Calculated properties

ScNbNi2Sn2 (space group R3m, rhombohedral) by r2SCAN => me* 0.84 m_0
AcWO4Br (space group C2/m, monoclinic) by r2SCAN => me* 1.90 m_0
Ca2Al4SeS7 (space group Pm, monoclinic) by LDA => me* 0.87 m_0
YAgS2 (space group C2/m, monoclinic) by r2SCAN => me* 0.81 m_0
K2Bi2SeS3 (space group P1, triclinic) by r2SCAN+rVV10 => me* 0.34 m_0
rubidium ozonide (space group P2_1, monoclinic) by r2SCAN => me* 11.00 m_0
K2GeBr6 (space group I4/m, tetragonal) by r2SCAN => me* 0.49 m_0
RbCaRhCl6 (space group P312, trigonal) by r2SCAN+rVV10 => me* 8.20 m_0